crystal & system & functional & remark & result \\
\hline
In$_2$O$_3$ glass & Cu in an interstitial position, avg. over sites & HSE06 hybrid DFT & this method missed its lab check; a learned potential made the glass; often inside a band & vertical level position in the gap measured from E$_V$, charge change +2 to +3 -0.53 eV; vertical defect level below E$_c$, charge state +2 to +3 2.64 eV \\
Na$_2$Si$_2$O$_5$ glass & substitutional vanadium impurity at the Si site, avg. over sites & HSE06 hybrid DFT & this method missed its lab check; a learned potential made the glass; HSE06 spreads holes too much in silica & vertical level position in the gap measured from E$_V$, charge change -2 to -1 3.10 eV; vertical defect level below E$_c$, charge state -2 to -1 2.11 eV \\
Ta$_2$O$_5$ glass & substitutional As impurity at the Ta site, avg. over sites & HSE06 hybrid DFT & this method missed its lab check; a learned potential made the glass & vertical level position in the gap measured from E$_V$, charge change -2 to -1 0.83 eV; vertical defect level below E$_c$, charge state -2 to -1 4.05 eV \\
amorphous Y2O3 & Si on O's site, mean over sites & HSE06 hybrid DFT & this method missed its lab check; a learned potential made the glass; often inside a band & vertical level position in the gap measured from E$_V$, charge change 0 to -1 5.43 eV; vertical defect level below E$_c$, charge state 0 to -1 -0.20 eV \\
SiN$_{1.333}$ glass & substitutional Yb impurity at the Si site, avg. over sites & HSE06 hybrid DFT & this method missed its lab check in oxides; a learned potential made the glass & vertical level position in the gap measured from E$_V$, charge change 0 to -1 1.95 eV; vertical defect level below E$_c$, charge state 0 to -1 2.27 eV; vertical level position in the gap measured from E$_V$, charge change -2 to -1 3.04 eV; vertical defect level below E$_c$, charge state -2 to -1 1.17 eV \\
Al$_3$NO$_3$ glass & vacancy on the O site, avg. over sites & HSE06 hybrid DFT & this method missed its lab check in oxides; a learned potential made the glass; only 1 of 6 sites gave a value & vertical level position in the gap measured from E$_V$, charge change +2 to +1 4.66 eV; vertical defect level below E$_c$, charge state +2 to +1 0.01 eV \\
amorphous La2Hf2O7 & interstitial H, mean over sites & HSE06 hybrid DFT & this method missed its lab check; a learned potential made the glass; only 3 of 6 sites gave a value & vertical level position in the gap measured from E$_V$, charge change 0 to +1 3.40 eV; vertical defect level below E$_c$, charge state 0 to +1 1.95 eV \\
amorphous Si4O5N2 & Zr on Si's site, mean over sites & HSE06 hybrid DFT & this method missed its lab check in oxides; a learned potential made the glass; HSE06 spreads holes too much in silica; only 1 of 6 sites gave a value & vertical level position in the gap measured from E$_V$, charge change +1 to 0 1.49 eV; vertical defect level below E$_c$, charge state +1 to 0 4.46 eV \\
amorphous ZrO2 & Pb on Zr's site, mean over sites & HSE06 hybrid DFT & this method missed its lab check; a learned potential made the glass & vertical level position in the gap measured from E$_V$, charge change 0 to -1 4.30 eV; vertical defect level below E$_c$, charge state 0 to -1 0.91 eV; vertical level position in the gap measured from E$_V$, charge change -1 to 0 1.78 eV; vertical defect level below E$_c$, charge state -1 to 0 3.43 eV; vertical level position in the gap measured from E$_V$, charge change -1 to -2 3.64 eV; vertical defect level below E$_c$, charge state -1 to -2 1.57 eV \\
amorphous La2Si2O7 & C on O's site, mean over sites & HSE06 hybrid DFT & this method missed its lab check; a learned potential made the glass & vertical level position in the gap measured from E$_V$, charge change -2 to -1 2.58 eV; vertical defect level below E$_c$, charge state -2 to -1 3.25 eV \\